Calculated properties

1. ilmenite-type CuVO3 [R-3]: DFT-HSE06 calculated largest energy gap near the Fermi level 1.431 eV, calculated electronic gap between occupied and empty levels 1.431 eV
2. β-KP2BiSe6, tin substituting for bismuth (SnBi), sublattice concentration 1/4: RS-DDH calculated largest energy gap near the Fermi level 1.754 eV, calculated electronic gap between occupied and empty levels 0.932 eV, net spin magnetisation per cell 1 μ_B, highest spin moment of any atom 0.155 μ_B
3. Ag1 C1 N1 O1 [P21/m], arsenic substituting for carbon (AsC), sublattice concentration 1/8: v2-sregTM calculated largest energy gap near the Fermi level 1.427 eV, calculated electronic gap between occupied and empty levels 0.468 eV
4. As1 Ga1 In1 P1 [P2], neutral phosphorus-site vacancy (VP) (site 1 of 2), cell size N_atoms = 24: DD-r²SCANH (remark: doubtful: the run may have ended in a false, metastable or unconverged electronic or spin state) calculated largest energy gap near the Fermi level 0.607 eV, calculated electronic gap between occupied and empty levels 0.000 eV, net spin magnetisation per cell 0.000 μ_B, highest spin moment of any atom 0.000 μ_B
5. 3R-copper aluminum oxide, lead substituting for copper (PbCu), 25% Pb doping: DFT-HSE06 calculated largest energy gap near the Fermi level 0.653 eV, calculated electronic gap between occupied and empty levels 0.000 eV
6. Br2 Cl1 In1 [C2]: RS-DDH calculated largest energy gap near the Fermi level 4.801 eV, calculated electronic gap between occupied and empty levels 4.801 eV
7. chalcopyrite zinc germanium arsenide, beryllium substituting for zinc (BeZn), sublattice concentration 1/8: DFT-HSE06 calculated largest energy gap near the Fermi level 1.190 eV, calculated electronic gap between occupied and empty levels 1.190 eV [measured: undoped ZnGeAs2 (chalcopyrite, I-42d): band gap 1.15 eV (300 K)]
8. Pt3 Se4 Te2, free-standing 2D crystal: HISS calculated largest energy gap near the Fermi level 1.799 eV, calculated electronic gap between occupied and empty levels 1.799 eV
9. Ag1 F6 K1 Zr1 [P312]: DFT-PBEsol calculated largest energy gap near the Fermi level 3.313 eV, calculated electronic gap between occupied and empty levels 3.313 eV
10. As2 Cd2 K1 Rb1 [P4mm], neutral potassium-site vacancy (VK), cell size N_atoms = 24: DFT-HSE06 calculated largest energy gap near the Fermi level 0.842 eV, calculated electronic gap between occupied and empty levels 0.000 eV
11. In2GaAl4P7 [Cm]: TASK calculated largest energy gap near the Fermi level 2.366 eV, calculated electronic gap between occupied and empty levels 2.366 eV
12. copper molybdate-III, hydrogen substituting for oxygen (HO) (next to 1 Cu and 2 Mo), 6.25% H doping: DFT-HSE06 (remark: not the ground state; doubtful) calculated largest energy gap near the Fermi level 1.123 eV
13. Al4 As7 In3 [Cm]: DFT-PBEsol calculated largest energy gap near the Fermi level 0.622 eV, calculated electronic gap between occupied and empty levels 0.622 eV
14. Cd2 In2 O5 [R3m]: DFT-HSE06 calculated largest energy gap near the Fermi level 1.605 eV, calculated electronic gap between occupied and empty levels 1.605 eV
15. C6 Cd2 N6 Ru1 [P-31m]: evGW@r²SCAN calculated largest energy gap near the Fermi level 4.869 eV, calculated electronic gap between occupied and empty levels 4.869 eV
16. Ag2 Fe1 Ge1 Se4 [Pmn21], neutral germanium self-interstitial (Ge_i), cell size N_atoms = 32: DFT-HSE06 calculated largest energy gap near the Fermi level 0.238 eV, calculated electronic gap between occupied and empty levels 0.000 eV